## crystalline TiN deposited on HfSiO4
r²SCAN with HSE06 band edges results
remark: a learned potential made the glass; doubtful
hole Schottky barrier: 4.799 eV

## crystalline Os on amorphous Al2O3 with 7 O/nm² between them
r²SCAN with HSE06 band edges results
remark: a learned potential made the glass; doubtful
hole Schottky barrier: 2.465 eV

## GaN channel with an Y0.8Zn0.2O1.4 dielectric
r²SCAN with hybrid band edges results
remark: a learned potential made the glass
hole barrier height: 0.94 eV

## crystalline Ru3Hf deposited on ZrO2
r²SCAN with HSE06 band edges results
remark: a learned potential made the glass; doubtful
hole Schottky barrier: 3.904 eV

## Ir3Hf deposited on ZrO2
r²SCAN with HSE06 band edges results
remark: a learned potential made the glass; doubtful
hole Schottky barrier: 3.47 eV

## amorphous Al0.8Si0.2O1.6 on GaN
r²SCAN with hybrid band edges results
remark: a learned potential made the glass
hole barrier height: 1.21 eV

## Pm-3m LuPd(111) on C2/m BiSe2(100)
r²SCAN+rVV10 with HSE06 band edges results
remark: this method failed a lab check: a barrier's change between two metals on one substrate
hole Schottky barrier: 0.895 eV

## 4H-SiC channel with a Sc0.6Ca0.4O1.3 dielectric
r²SCAN with hybrid band edges results
remark: a learned potential made the glass
hole barrier height: 2.098 eV

## W3Pt deposited on ZrO2
r²SCAN with HSE06 band edges results
remark: a learned potential made the glass; doubtful
hole Schottky barrier: 3.72 eV

## NiY on amorphous Al2O3
r²SCAN with HSE06 band edges results
remark: a learned potential made the glass; doubtful
hole Schottky barrier: 4.945 eV

## crystalline Ru3Mo deposited on HfO2
r²SCAN with HSE06 band edges results
remark: a learned potential made the glass; doubtful
hole Schottky barrier: 3.613 eV

## amorphous Ge0.8Ba0.2O1.8 on GaN
r²SCAN with hybrid band edges results
remark: a learned potential made the glass
hole barrier height: 1.66 eV